tetragonal Cr₃Si₄ (I4/mmm)
functional: r²SCAN
phonon-limited resistivity at 300 K along the best direction: 24.60 μΩ cm

monoclinic Y₃Zr₂N₄ (C2/m)
functional: PBEsol
phonon-limited resistivity at 300 K along the best direction: 36.22 μΩ cm
ratio of the highest to the lowest resistivity by direction: 1.64
phonon-limited resistivity at 77 K by Ziman's formula: 3.53 μΩ cm
rise of the phonon-limited resistivity with temperature at 300 K: 0.438 % per K
Drude lifetime of the electrons at 300 K: 13.0 fs
plasma energy in PBEsol: 2.88 eV